## YRh2B [P6222, no. 180]
DFT (r2SCAN) results
bulk modulus: 170 GPa

## Si6O9N2 [R-3c, no. 167]
r2SCAN+rVV10 results
bulk modulus: 65 GPa

## Al5S8 [F-43m]
DFT (r2SCAN) results
bulk modulus: 72 GPa

## HfPtZn2 [Cmcm, no. 63]
DFT (r2SCAN) results
bulk modulus: 144 GPa

## CaPt2In7 [I4/mmm, no. 139]
DFT (r2SCAN) results
bulk modulus: 72 GPa

## NbP3O9 [Cc]
DFT (r2SCAN) results
bulk modulus: 44 GPa

## HgVO3 [P-1, no. 2]
r2SCAN+D3(BJ) results
bulk modulus: 52 GPa

## hcp Dy [P63/mmc]
DFT (r2SCAN) results
bulk modulus: 42 GPa
observed: bulk modulus 40.5 GPa (α, 298 K)

## K3AuSe2 [R-3c, no. 167]
r2SCAN+rVV10 results
bulk modulus: 21 GPa

## HfV4Mo [Cmmm], on the lattice of TiV4Mo
DFT (PBEsol) results
bulk modulus: 227 GPa

## BaBi3 [C2/m]
r2SCAN+rVV10 results
bulk modulus: 31 GPa

## Co2Ni4N [Cmmm]
DFT (r2SCAN) results
bulk modulus: 208 GPa

## Cr3W(PO4)6 [P1, no. 1]
r2SCAN+U results
bulk modulus: 62 GPa

## Ti4WCo3 [P4/mmm, no. 123]
DFT (r2SCAN) results
bulk modulus: 168 GPa

## HgCd3Te4 [I-42m]
DFT (PBEsol) results
bulk modulus: 42 GPa

## As2S5 [Fdd2, no. 43]
r2SCAN+rVV10 results
bulk modulus: 11 GPa

## Ca3Ag2AuIn3 [P-62m, no. 189]
DFT (r2SCAN) results
bulk modulus: 54 GPa

## NaTaN2 [R-3m, no. 166]
DFT (r2SCAN) results
bulk modulus: 148 GPa

## Ti5Pd3 [P4/mmm]
DFT (r2SCAN) results
bulk modulus: 152 GPa

## B2 CoGa
DFT (r2SCAN) results
bulk modulus: 186 GPa

## Li2Rh3B2 [Pbam, no. 55]
DFT (r2SCAN) results
bulk modulus: 172 GPa

## AlMo4S8 [R3m, no. 160]
DFT (r2SCAN) results
bulk modulus: 98 GPa

## Ca5Mg4In [P4/mmm, no. 123]
DFT (r2SCAN) results
bulk modulus: 29 GPa

## LiCa4B3N6 [Im-3m, no. 229]
DFT (r2SCAN) results
bulk modulus: 92 GPa

## Hf3N [R-3m, no. 166]
DFT (r2SCAN) results
bulk modulus: 157 GPa

## Ba2CdB6O12 [R-3, no. 148]
DFT (r2SCAN) results
bulk modulus: 63 GPa

## Fe3Co4Rh [P4/mmm, no. 123]
DFT (r2SCAN) results
bulk modulus: 202 GPa

## CeThSi [I4/mmm, no. 139]
r2SCAN+rVV10 results
bulk modulus: 83 GPa

## ZrIn6 [Fm-3m]
DFT (r2SCAN) results
bulk modulus: 62 GPa

## Mn4Fe2Ga3 [P-3m1]
DFT (r2SCAN) results
bulk modulus: 98 GPa

## Cu2HfIn [Fm-3m, no. 225]
DFT (r2SCAN) results
bulk modulus: 137 GPa

## Sr3MgIn [Cmcm, no. 63]
DFT (r2SCAN) results
bulk modulus: 20 GPa